First-principles data

We ran r2SCAN on Al1 Mo3 Nb3 Sn1 [R3, No. 146] and found that its electric field gradient V$_{zz}$ at Nb is 6.29 ×10²¹ V/m², its asymmetry parameter η of the Nb EFG tensor is 0.80, its size of the Nb NMR quadrupolar coupling C$_Q$ is 48.7 MHz, its frequency of the uppermost Nb NQR line is 7.67 MHz, its electric field gradient V$_{zz}$ at Mo is 9.73 ×10²¹ V/m² and its asymmetry parameter η of the Mo EFG tensor is 0.61. When Ce3Si2 [P4/mbm] is calculated with r2SCAN, the mean atomic volume is 26 Å3/atom. We ran M08-SO on Cd1 Pb3 Se4 [Amm2, No. 38] (under 1 GPa pressure) (remark: doubtful) and found that its extinction coefficient κ (λ = 589 nm) is 0.000. We ran PET-OMat-S (machine-learned potential) on Al1 Mg1 Pt1 Rh1 [F-43m, No. 216] and found that its softest optical mode frequency at q = 0 (negative if unstable) is 144.5 cm-1. When B1 Pd6 Sn1 Sr2 [R-3m, No. 166] is calculated with r2SCAN, the n(B 2p) per atom summed over filled states is 2.5 and the boron 2p band centre (filled states only, Fermi level at zero) is -4.28 eV. We ran HSE06 on a (010)-oriented Fe4 Mn1 Ni1 surface [Amm2, No. 38] (4.2 Å thin film) and found that its net spin moment is 2.8 Bohr magnetons per atom. When Cu1 Ni3 [P4/mmm, No. 123] is calculated with r2SCAN, the N(E) within ~0.2 eV of E$_F$ is 0.962 states/eV per atom, the average band velocity magnitude at E$_F$ is 3.039 10⁵ m/s, the electron spin polarization in an energy window around E$_F$ is -67.38 % and the maximum site-projected spin moment is 0.777 Bohr magnetons. When Ca1 Pt1 Sb1 Sr2 Te2 [P6$_3$/mmc, No. 194] is calculated with r2SCAN, the mean atomic volume is 31 Å3/atom. When La3 Mg2 Zn7 [R-3m, No. 166] is calculated with r2SCAN, the electric field gradient V$_{zz}$ at Mg is -0.47 ×10²¹ V/m², the asymmetry parameter η of the Mg EFG tensor is 0.00, the size of the Mg NMR quadrupolar coupling C$_Q$ is 2.26 MHz and the frequency of the uppermost Mg NQR line is 0.677 MHz. When La5 S4 Sb1 [I4/mmm, No. 139] is calculated with r²SCAN+rVV10, the lanthanum 5d density of states at the Fermi energy per eV per lanthanum atom is 0.66, the lanthanum 4f density of states at the Fermi energy per eV per lanthanum atom is 0.16, the antimony 5s density of states at the Fermi energy per eV per antimony atom is 0.002, the antimony 5p density of states at the Fermi energy per eV per antimony atom is 0.085 and the sulfur 3p density of states at the Fermi energy per eV per sulfur atom is 0.059. When strontium metatantalate [Pnma, No. 62] (with r2SCAN cell and atomic positions) is calculated with QSGW, the theoretical smallest direct band-gap energy E$_g$,dir is 6.49 eV. In the lab, SrTa2O6 (Pnma) shows a band gap of 4.4 eV (orthorhombic). When La5Cu2Bi [I4/mcm] is calculated with r2SCAN, the size of the Bi NMR quadrupolar coupling C$_Q$ is 214 MHz and the frequency of the uppermost Bi NQR line is 35.7 MHz. When Ac1 Cs3 Se6 U2 [C2/m, No. 12] is calculated with r²SCAN+rVV10, the electron effective mass m* is 0.42 m_0. When Cr2 Li2 N8 O1 Sr6 [P-1, No. 2] is calculated with r2SCAN, the n(Cr 3d) per atom summed over filled states is 4.2, the normalized first moment of the occupied Cr 3d projected density of states about the VBM is -3.19 eV, the n(O 2p) per atom summed over filled states is 5.4, the normalized first moment of the occupied O 2p projected density of states about the VBM is -1.98 eV, the n(N 2p) per atom summed over filled states is 4.4 and the normalized first moment of the occupied N 2p projected density of states about the VBM is -1.91 eV. When Er4 Ge6 Ir7 [Im-3m, No. 229] is calculated with r2SCAN, the erbium 5d density of states at the Fermi energy per eV per erbium atom is 0.34, the iridium 5d density of states at the Fermi energy per eV per iridium atom is 0.35, the germanium 4s density of states at the Fermi energy per eV per germanium atom is 0.008 and the germanium 4p density of states at the Fermi energy per eV per germanium atom is 0.11. When Fe1 Zr2 [Pnma, No. 62] is calculated with r2SCAN, the electric field gradient V$_{zz}$ at Fe is 0.84 ×10²¹ V/m² and the asymmetry parameter η of the Fe EFG tensor is 0.13.